First-principles data

crystal	functional	unit cell volume (Z = 4) [Å³]
high-temperature Ru$_{2}$Ge$_{3}$	LDA	295.0